DFT results

Within DFT-r2SCAN, SrAg3Au [I4mm, No. 107] is found to have a wavelength (dip in reflectance) of 700 nm and a reflectance (dip in reflectance) of 60 %.
Ti3NiGa2 [P4/mmm, No. 123] was studied in DFT-r2SCAN, where its reflectance (450 nm) equals 51 %, its reflectance (550 nm) equals 50 %, its reflectance (633 nm) equals 49 % and its reflectance (650 nm) equals 50 %.
Within DFT-r2SCAN, CsZr2(AsO4)3 [R-3c, No. 167] is found to have a vibrational free energy (50 K) of 71 meV/atom, a vibrational free energy (100 K) of 68 meV/atom, a vibrational free energy (200 K) of 56 meV/atom, a vibrational free energy (298 K) of 37 meV/atom, a vibrational free energy (600 K) of -57 meV/atom and a vibrational free energy (1000 K) of -236 meV/atom.
Within DFT-r2SCAN, Mg4Pt5Zn [P4/mmm] is found to have an elastic constant (C11) of 258 GPa, an elastic constant (C12) of 74.3 GPa, an elastic constant (C13) of 121 GPa, an elastic constant (C33) of 182 GPa, an elastic constant (C44) of 87.9 GPa and an elastic constant (C66) of 64.8 GPa.
ZnInAlTeSe3 [P1, No. 1] (at a temperature of 300 K) was studied in r2SCAN+rVV10, where its frequency below which heat is carried (50%) equals 34 cm-1 and its frequency below which heat is carried (90%) equals 70 cm-1.
Within DFT-r2SCAN, Sn-119 Moessbauer spectrometry of Sr6Au5Sn [Immm, No. 71] is found to have an isomer shift against CaSnO3 or SnO2 (Sn) of 2.09 mm/s, a quadrupole splitting (Sn) of 0.72 mm/s, a field gradient Vzz (Sn) of -7.77 ×10²¹ V/m² and a field gradient's asymmetry (Sn) of 0.84.
Measurements on TiO2 (rutile, P42/mnm) find a mean surface energy of 2.2 J/m² (calorimetry). Within DFT-r2SCAN, a (010) slab of ramsdellite-type titanium(IV) oxide is found to have a surface energy of 0.65 J/m2.
Within r2SCAN+rVV10 shifted to the HSE06 gap, C10H10HgI2N4 [P-1, No. 2] is found to have a calculated onset above band gap of 0.07 eV, an onset of direct absorption at 10 per μm of 2.60 eV, a direct absorption at 589 nm of 0.00 per μm and an efficiency of an ideal solar cell 0.5 μm thick by direct absorption of 13.6 %.
Within PBE0, a carbon-on-oxygen substitution paired with an oxygen vacancy in quartz (silicon(IV) oxide) [P3_221, No. 154] (remark: C_O–v_O(0) has rearranged away from the named sites) is found to have a binding energy (positive if they attract) (C_O(0) + v_O(0) → C_O–v_O(0)) of 0.99 eV.
CCl3F3Ge [C2/m, No. 12] was studied in HSE06+D3, where its volume equals 22.9 Å³/atom.
CsAg2VO4 [I-42m] was studied in DFT-r2SCAN, where its field gradient Vzz (Cs) equals -2.10 ×10²¹ V/m², its field gradient's asymmetry (Cs) equals 0.00, its quadrupole coupling size (Cs) equals 0.174 MHz, its highest NQR line (Cs) equals 0.037 MHz, its field gradient Vzz (Ag) equals 9.51 ×10²¹ V/m² and its field gradient's asymmetry (Ag) equals 0.00.
Within r2SCAN shifted to the HSE06 gap, AgInTeS4 [Imma] is found to have a refractive index at long wavelengths of 3.24, an electronic permittivity of 10.5, a refractive index at 589 nm of 3.94, a birefringence at long wavelengths of 0.124, a birefringence at 589 nm of 0.585 and an onset of direct absorption at 1 per μm of 1.53 eV.
Within HSE06+SOC, electrons in BaSiTe3 [P-1] is found to have a Seebeck coefficient at 600 K (doping 1e+18 per cm³) of -674 μV/K, a Seebeck coefficient at 600 K (doping 1e+19 per cm³) of -476 μV/K, a Seebeck coefficient at 600 K (doping 1e+20 per cm³) of -279 μV/K and a Seebeck coefficient at 600 K (doping 1e+21 per cm³) of -91 μV/K.
Within r2SCAN+rVV10, cobalt monocarbide (CoC) [P3m1, No. 156] is found to have a volume of 9.4 Å³/atom.
BaPdZnAl [R3m, No. 160] was studied in DFT-r2SCAN, where its mean Bader basin volume (Ba) equals 31.6 Å³, its mean Bader basin volume (Pd) equals 31.8 Å³, its mean Bader basin volume (Zn) equals 20.9 Å³ and its mean Bader basin volume (Al) equals 15.3 Å³.
Within DFT-r2SCAN, Tb3Co3Ga [Cmcm] is found to have a resistivity times mean free path along worst axis of 39.3 ×10⁻¹⁶ Ω m² and a spin polarisation of current of 21 %.
Holes in InS [P-6m2] was studied in HSE06+SOC, where its Seebeck coefficient at 300 K (doping 1e+18 per cm³) equals 465 μV/K, its Seebeck coefficient at 300 K (doping 1e+19 per cm³) equals 271 μV/K and its Seebeck coefficient at 300 K (doping 1e+20 per cm³) equals 103 μV/K.
Within DFT-r2SCAN, MnCrN2 [P6_3/mmc, No. 194] (remark: metallic, and in good metals electrons carry most of the heat) is found to have a bulk over shear modulus of 1.59, a longitudinal sound speed of 7.74 km/s, a transverse sound speed of 4.53 km/s, a mean sound speed of 5.02 km/s, a Debye temperature of 722 K and a minimum lattice thermal conductivity of 2.2 W/(m K).
Within HSE06+D3, Li2CdSiTe4 [Pmn2_1, No. 31] is found to have a volume of 28.5 Å³/atom.
TaB2(0001) (P6/mmm) on top of Hf5Ge3(0001) (P6_3/mcm) was studied in r2SCAN+rVV10, where its work of separation equals 4.37 J/m², its shortest distance across equals 2.69 Å and its contact potential equals 0.74 eV.
Within DFT-r2SCAN, V3WMn4 [Pmmm] is found to have a sizes of spin moments (with spin-orbit coupling, V) of 2.00 μB, a sizes of spin moments (with spin-orbit coupling, W) of 0.80 μB and a net spin moment (with spin-orbit coupling) of 1.83 μB per formula unit.
Within DFT-r2SCAN, Ni3RhIr2 [Fddd, No. 70] is found to have a cohesive energy with spin-orbit coupling of 5.31 eV/atom.
Within BEEF-vdW, a (001) slab of Ca2WO5 [C2, No. 5] (21.5 Å thick film) is found to have a surface ionization energy of 5.63 eV.
Within DFT-HSE06, AgMn4O8 [I4/m] is found to have a calculated gap of one spin of 3.29 eV.